Computed values

| compound | space group | case | method | remark | result |
|---|---|---|---|---|---|
| CuNi3O4 | #65 | temperature: 600 K | r²SCAN+U | - | phonon thermal conductivity in the a direction inside one 100 nm grain 5.6 W/mK; lattice thermal conductivity along the b axis within a single 100 nm grain 3.3 W/mK; intragranular κ_lat along the c axis (grain size 100 nm) 6.6 W/mK |
| Sr5(O2)(PO4)3 | #176 | temperature: 300 K | DFT-r2SCAN | metallic, and in good metals electrons carry most of the heat; the lattice part leaves out scattering by electrons, so may be too high | phonon thermal conductivity in the a direction inside one 100 nm grain 1.1 W/mK; lattice thermal conductivity along the b axis within a single 100 nm grain 1.1 W/mK; intragranular κ_lat along the c axis (grain size 100 nm) 1.9 W/mK |
| stibivanite-2O (VSb2O5) | - | temperature: 600 K | r²SCAN+U | - | phonon thermal conductivity in the a direction inside one 100 nm grain 2.3 W/mK; lattice thermal conductivity along the b axis within a single 100 nm grain 1.1 W/mK; intragranular κ_lat along the c axis (grain size 100 nm) 0.63 W/mK |
| spodiosite-type Ca2(AsO4)Cl | - | temperature: 600 K | DFT-r2SCAN | - | phonon thermal conductivity in the a direction inside one 100 nm grain 1.1 W/mK; lattice thermal conductivity along the b axis within a single 100 nm grain 1.7 W/mK; intragranular κ_lat along the c axis (grain size 100 nm) 1.2 W/mK |
| Cs2CoO3 | #64 | temperature: 300 K | r²SCAN+U | - | phonon thermal conductivity in the a direction inside one 100 nm grain 1.4 W/mK; lattice thermal conductivity along the b axis within a single 100 nm grain 0.53 W/mK; intragranular κ_lat along the c axis (grain size 100 nm) 0.61 W/mK |
| Ba2ZnSb2 | #36 | temperature: 300 K | r²SCAN+rVV10 | - | phonon thermal conductivity in the a direction inside one 100 nm grain 0.93 W/mK; lattice thermal conductivity along the b axis within a single 100 nm grain 0.44 W/mK; intragranular κ_lat along the c axis (grain size 100 nm) 0.65 W/mK |
| BaSi2O5 (barium disilicate) | #15 | temperature: 300 K | DFT-r2SCAN | - | phonon thermal conductivity in the a direction inside one 100 nm grain 1.3 W/mK; intragranular κ_lat along the c axis (grain size 100 nm) 0.66 W/mK |
| Fe2P2O7 | P21/c | at 300 K | r²SCAN+U | - | phonon thermal conductivity in the a direction inside one 100 nm grain 1.5 W/mK; lattice thermal conductivity along the b axis within a single 100 nm grain 1.7 W/mK |
| Sr2ZnBiN | P21/m | at 600 K | r²SCAN+rVV10 | - | phonon thermal conductivity in the a direction inside one 100 nm grain 0.82 W/mK; lattice thermal conductivity along the b axis within a single 100 nm grain 1.2 W/mK; intragranular κ_lat along the c axis (grain size 100 nm) 0.59 W/mK |
| HgGa4P4Se | #160 | temperature: 300 K | DFT-r2SCAN | - | phonon thermal conductivity in the a direction inside one 100 nm grain 4.8 W/mK; lattice thermal conductivity along the b axis within a single 100 nm grain 4.8 W/mK; intragranular κ_lat along the c axis (grain size 100 nm) 0.96 W/mK |
| SrZrSi2O7 | #5 | temperature: 300 K | DFT-r2SCAN | - | phonon thermal conductivity in the a direction inside one 100 nm grain 3.2 W/mK; lattice thermal conductivity along the b axis within a single 100 nm grain 2.0 W/mK; intragranular κ_lat along the c axis (grain size 100 nm) 3.5 W/mK |
| Mn2ZrGe4O12 | #125 | temperature: 600 K | r²SCAN+U | - | phonon thermal conductivity in the a direction inside one 100 nm grain 1.9 W/mK; lattice thermal conductivity along the b axis within a single 100 nm grain 1.9 W/mK; intragranular κ_lat along the c axis (grain size 100 nm) 2.3 W/mK |